| Compound | Symmetry | observed | Theory | Vibrational entropy (50 K) [J/(mol K)] | Vibrational entropy (100 K) [J/(mol K)] | Vibrational entropy (200 K) [J/(mol K)] | Vibrational entropy (298 K) [J/(mol K)] | Vibrational entropy (600 K) [J/(mol K)] | Vibrational entropy (1000 K) [J/(mol K)] |
|---|---|---|---|---|---|---|---|---|---|
| Sc$_2$O$_2$S | P6$_3$/mmc | standard entropy = 90.8 J/(mol K) (hexagonal, 298 K) | DFT-r2SCAN | 2.0 | 15.0 | 54.5 | 90.5 | 167.5 | 228.5 |